Ba2ZnAsN (space group P21/m), holes; HSE06+SOC; Seebeck coefficient at 600 K (doping 1e+18 per cm³) 569 μV/K; Seebeck coefficient at 600 K (doping 1e+19 per cm³) 371 μV/K; Seebeck coefficient at 600 K (doping 1e+20 per cm³) 174 μV/K; Seebeck coefficient at 600 K (doping 1e+21 per cm³) 22 μV/K
tripotassium arsenide (space group P6_3/mmc), electron carriers; r²SCAN+SOC (remark: The undoped crystal's own electrons and holes change the coefficient by 10 μV/K or more up to 10¹⁸ per cm³ at 600 K and up to 10¹⁹ at 900 K, and the second set's often at heavier doping and lower temperature too. Those values hang on the gap, and on giving electrons and holes the same relaxation time. r2SCAN usually makes a gap too narrow. HSE06 gives these bands a gap of 0.71 eV); Seebeck coefficient at 600 K (doping 1e+18 per cm³) -322 μV/K; Seebeck coefficient at 600 K (doping 1e+19 per cm³) -177 μV/K; Seebeck coefficient at 600 K (doping 1e+20 per cm³) -61 μV/K
Bi1 In1 S4 Zn1 (space group Imma); DFT-r2SCAN; vibrational free energy (50 K) 31 meV/atom; vibrational free energy (100 K) 27 meV/atom; vibrational free energy (200 K) 7 meV/atom; vibrational free energy (298 K) -24 meV/atom; vibrational free energy (600 K) -161 meV/atom; vibrational free energy (1000 K) -401 meV/atom
BiClTe/GaSe bilayer; r²SCAN+rVV10; binding energy 11.46 meV/Å²; spacing 3.712 Å
Ni1 O9 P3 (space group Pccn); r²SCAN+U; largest spin moment within a sphere 1.15 μB; mean spin splitting in the top 1 eV of filled states 0.016 eV; mean spin splitting in the bottom 1 eV of empty states 0.13 eV; best other order less best altermagnet 2.1 meV per magnetic atom
In3 La2 Sn3 (space group Pmmm); DFT-r2SCAN; elastic constant (C44) 32.8 GPa; elastic constant (C55) 32.6 GPa; elastic constant (C66) 29.9 GPa
Bi1 Ca1 Ir1 O6 (space group P-31c); DFT-r2SCAN; density 7.47 g/cm³
Ba1 Cl6 Pb2 (space group P-31m); r²SCAN+rVV10; distance to the next valence band 0.30 eV